We ran DFT-r2SCAN on Sc8CP3Se3 (R-3m) and found that its mean interband ε2 from 800 to 2500 nm is 7.6.
When BaPb2Te3 (P-3m1) (+1% biaxial strain in the (0001) plane) is calculated with GW (G₀W₀@HSE06), the calculated band gap is 1.94 eV.
When a neutral H interstitial in Mg14NbCu (P-6m2) (48-atom cell, from the pure elements) is calculated with MS2 (remark: doubtful: it includes the strain energy of another functional's geometry), the formation energy is -0.41 eV.
When SnO (001) on CdP2 (100) is calculated with r²SCAN+rVV10, the work of separation is 0.49 J/m², the shortest distance across is 3.09 Å and the interface dipole is -0.40 eV.
When a neutral O vacancy in Ba2CrO4 (Pnma) (site 8d at 0.19 0.0 0.65, O-rich) is calculated with r²SCAN+U, the change of net moment is 0.0 μB.
We ran r²SCAN+rVV10 on K2Ag2UTe4 (C2/m) and found that its nearest neighbours (Ag–Te) is 2.80 Å, its nearest neighbours (U–Te) is 3.08 Å and its nearest neighbours (K–Te) is 3.50 Å.
When Dy2PtAl6Si4 (R-3m) is calculated with DFT-r2SCAN, the mean Bader charge (Dy) is 1.55 e, the mean Bader charge (Pt) is -4.43 e, the mean Bader charge (Al) is 1.90 e and the mean Bader charge (Si) is -2.52 e.
We ran DFT-r2SCAN on CdZn3Se3Te (Pmm2) (-1.2% uniaxial strain along [010]) and found that its energy relative to the unstrained cell is 0.789 meV/atom and its uniaxial stress, positive in tension is -0.827 GPa.
When C5N4 (R3c) (at 0.5 GPa) is calculated with HSE06+D3, the lowest optical phonon at the zone centre (negative if imaginary) is 53.89 cm⁻¹.
When BaLa7Mg5Nb3O24 (P1) is calculated with DFT-r2SCAN, the energy above hull is 14 meV/atom, the cohesive energy is 6.52 eV/atom and the density is 6.17 g/cm³.
When Hf3TiC4 (R-3m) is calculated with DFT-r2SCAN, the magnetic moment is 0.00 μB/atom.
We ran r²SCAN+SOC on the Nb2Mo3 (1 1 0) surface (P4/mmm) (4.5 Å film) (remark: doubtful) and found that its density of states within about 0.2 eV of the Fermi level is 1.457 states/eV per atom.
When the NiSb (10-10)/CuGaS2 (110) interface is calculated with r²SCAN+rVV10 with HSE06 band edges (remark: this method failed a lab check: a barrier's change between two metals on one substrate), the electron barrier is 1.18 eV and the hole barrier is 1.00 eV.
When Ba2PaSb3 (C2/m) is calculated with r²SCAN+rVV10, the electrons per atom (filled shells, Ba 5p) is 6.0, the band centre from the valence band top (filled shells, Ba 5p) is -13.01 eV, the electrons per atom (filled shells, Pa 6d) is 2.9, the electrons per atom (filled shells, Pa 5f) is 1.6, the band centre from the valence band top (filled shells, Pa 5f) is -0.44 eV and the electrons per atom (filled shells, Sb 5s) is 1.6.
When Cs3YAc2O6 (C2/m) is calculated with DFT-r2SCAN, the energy above hull is 15 meV/atom, the cohesive energy is 5.29 eV/atom, the density is 6.74 g/cm³ and the formation energy with spin-orbit coupling is -2.771 eV/atom.
We ran DFT-r2SCAN on the (100) surface of MnSn2 (I4/mcm) (ending in Sn over Sn) and found that its work function is 4.21 eV.